Calculated properties

K<sub>2</sub>Y<sub>2</sub>TeS<sub>6</sub> in C2/m; r2SCAN+rVV10; unit-cell volume: 601.5 Å³; number of atoms in the cell: 22; volume per atom: 27.34 Å³
LiBeAs in P4/nmm; PBE; unit-cell volume (Z = 2): 87.57 Å³; volume per atom: 14.60 Å³
TaOs in Pmma; r2SCAN; unit-cell volume (12 atoms): 191.9 Å³
K2PbO3 in Cmc21; r2SCAN; unit-cell volume: 445.0 Å³; number of atoms in the cell: 24
BaSrTl<sub>4</sub>S<sub>4</sub> in P2/m; r2SCAN+rVV10; unit-cell volume (10 atoms): 299.2 Å³
ZnTe in F-43m; MACE-MPA-0 (machine-learned potential); unit-cell volume (Z = 4): 238.9 Å³
K<sub>2</sub>CuSb in Cmcm; PBE; unit-cell volume: 534.2 Å³; number of atoms in the cell: 16
CaMg<sub>4</sub>Ir in Pmma; r2SCAN; unit-cell volume: 277.1 Å³; number of atoms in the cell: 12
FeNiB2 in Pmn21; MACE-MPA-0 (machine-learned potential); unit-cell volume: 63.29 Å³; number of formula units Z: 2
RbAlPBr in Cc; vdW-DF-C09; unit-cell volume: 476.3 Å³; number of atoms in the cell: 16
LaYFe<sub>2</sub>CSi<sub>2</sub> in Cm; HSE06; unit-cell volume (14 atoms): 226.7 Å³; volume per atom: 16.19 Å³
Ruddlesden-Popper Sr2HfO4 in I4/mmm; SevenNet-0 (machine-learned potential); unit-cell volume: 217.7 Å³; number of atoms in the cell: 14
Sc<sub>2</sub>AgZn in P4/mmm; vdW-DF3-opt1; unit-cell volume: 74.32 Å³; number of atoms in the cell: 4; volume per atom: 18.58 Å³
Pt<sub>4</sub>Pd<sub>6</sub>LiAu in I4/mmm; PBEsol; unit-cell volume (24 atoms): 352.5 Å³
Sr3Al2MoO9 in P-3m1; r2SCAN; unit-cell volume (Z = 1): 169.9 Å³
ZrTi<sub>4</sub>Te<sub>4</sub> in I4/m; LDA; unit-cell volume: 373.3 Å³; number of atoms in the cell: 18; volume per atom: 20.74 Å³
Zr<sub>2</sub>Ni<sub>3</sub> in Cmce; HSE06; unit-cell volume (20 atoms): 302.6 Å³
In<sub>2</sub>Al<sub>6</sub>N<sub>5</sub>As<sub>3</sub> in P3m1; PET-OMAD-S (machine-learned potential); unit-cell volume (Z = 1): 247.0 Å³
TaTi in Pm-3m; MACE-MPA-0 (machine-learned potential); unit-cell volume: 34.71 Å³; number of atoms in the cell: 2
strontium hafnium oxide in P4/mbm; vdW-DF-C09; unit-cell volume (10 atoms): 135.6 Å³
CuInAs2S6 in P31c, no. 159; r2SCAN+rVV10; unit-cell volume: 444.6 Å³; number of atoms in the cell: 20
ScZrTaO<sub>6</sub> in P4<sub>2</sub>nm; r2SCAN; unit-cell volume: 220.3 Å³; number of atoms in the cell: 18; volume per atom: 12.24 Å³
HfWO<sub>5</sub> in I4mm; r2SCAN; unit-cell volume (14 atoms): 268.7 Å³
MgPt<sub>3</sub>O<sub>6</sub> in Cmmm; r2SCAN; unit-cell volume (Z = 2): 224.0 Å³
Be<sub>5</sub>STe<sub>4</sub> in R3m; r2SCAN; unit-cell volume (hexagonal axes): 629.2 Å³; number of formula units Z: 3; volume per atom: 20.97 Å³
BeCd<sub>2</sub>ZnAs<sub>8</sub> in P1; r2SCAN+rVV10; unit-cell volume: 286.6 Å³; number of formula units Z: 1; volume per atom: 23.88 Å³
Ta<sub>3</sub>WSe<sub>8</sub> in R-3m; r2SCAN+rVV10; unit-cell volume (hexagonal axes, 36 atoms): 799.4 Å³
SrCa<sub>3</sub>Ir<sub>2</sub>Ag<sub>2</sub>N<sub>2</sub> in Fmmm; PET-MAD-S 1.6 (machine-learned potential); unit-cell volume (40 atoms): 818.6 Å³; volume per atom: 20.47 Å³
wurtzite indium monoarsenide; revPBE; unit-cell volume: 122.6 Å³; number of formula units Z: 2
B2 MgAg; r2SCAN; unit-cell volume (Z = 1): 36.06 Å³
Co2Ni2Zn in I4/mmm; PBEsol; unit-cell volume: 108.3 Å³; number of formula units Z: 2; volume per atom: 10.83 Å³
KLiSi<sub>4</sub>N<sub>6</sub> in Cm; r2SCAN; unit-cell volume: 260.2 Å³; number of formula units Z: 2